Computed values

| crystal | space group | theory | result |
|---|---|---|---|
| SrRhPtGa2 | I-4m2 | DFT (r2SCAN) | interband part of Im ε(ω) at a photon energy of 0.5 eV 44; interband part of Im ε(ω) at a photon energy of 0.75 eV 29; interband part of Im ε(ω) at a photon energy of 1 eV 26; interband part of Im ε(ω) at a photon energy of 1.25 eV 21; interband part of Im ε(ω) at a photon energy of 1.5 eV 23; interband part of Im ε(ω) at a photon energy of 2 eV 21 |
| tetragonal MgZrZn2 | P4/mmm | DFT (r2SCAN) | interband part of Im ε(ω) at a photon energy of 3 eV 11; interband part of Im ε(ω) at a photon energy of 5 eV 9.0 |
| cubic MgTiCo4 | F-43m | DFT (r2SCAN) | interband part of Im ε(ω) at a photon energy of 0.5 eV 81; interband part of Im ε(ω) at a photon energy of 0.75 eV 78; interband part of Im ε(ω) at a photon energy of 1 eV 43; interband part of Im ε(ω) at a photon energy of 1.25 eV 48; interband part of Im ε(ω) at a photon energy of 1.5 eV 32; interband part of Im ε(ω) at a photon energy of 2 eV 21 |
| Ba2Pt4Zn3Ga | P-4m2 | DFT (r2SCAN) | interband part of Im ε(ω) at a photon energy of 3 eV 11; interband part of Im ε(ω) at a photon energy of 5 eV 4.7 |
| cubic YAg6O8Cl | Fm-3m | DFT (r2SCAN) | interband part of Im ε(ω) at a photon energy of 3 eV 7.6; interband part of Im ε(ω) at a photon energy of 5 eV 1.7 |
| orthorhombic TmRhAl | Pnma | DFT (r2SCAN) | interband part of Im ε(ω) at a photon energy of 3 eV 15; interband part of Im ε(ω) at a photon energy of 5 eV 6.7 |
| CaMg2Cu9 | R-3m | DFT (r2SCAN) | interband part of Im ε(ω) at a photon energy of 3 eV 7.2; interband part of Im ε(ω) at a photon energy of 5 eV 4.5 |
| YCo4Al | F-43m | DFT (r2SCAN) | interband part of Im ε(ω) at a photon energy of 3 eV 12; interband part of Im ε(ω) at a photon energy of 5 eV 9.7 |
| La2CS | R-3m | DFT (r2SCAN) | interband part of Im ε(ω) at a photon energy of 0.5 eV 9.5; interband part of Im ε(ω) at a photon energy of 0.75 eV 8.9; interband part of Im ε(ω) at a photon energy of 1 eV 7.9; interband part of Im ε(ω) at a photon energy of 1.25 eV 7.2; interband part of Im ε(ω) at a photon energy of 1.5 eV 6.8; interband part of Im ε(ω) at a photon energy of 2 eV 5.7 |
| monoclinic CaPdAl3 | P21/m | DFT (r2SCAN) | interband part of Im ε(ω) at a photon energy of 3 eV 11; interband part of Im ε(ω) at a photon energy of 5 eV 4.9 |
| orthorhombic VCrB | Pnma | DFT (r2SCAN) | interband part of Im ε(ω) at a photon energy of 0.5 eV 78; interband part of Im ε(ω) at a photon energy of 0.75 eV 51; interband part of Im ε(ω) at a photon energy of 1 eV 40; interband part of Im ε(ω) at a photon energy of 1.25 eV 33; interband part of Im ε(ω) at a photon energy of 1.5 eV 32; interband part of Im ε(ω) at a photon energy of 2 eV 28 |
| orthorhombic Sr5LaZn6 | Cmmm | DFT (r2SCAN) | interband part of Im ε(ω) at a photon energy of 3 eV 5.9; interband part of Im ε(ω) at a photon energy of 5 eV 4.4 |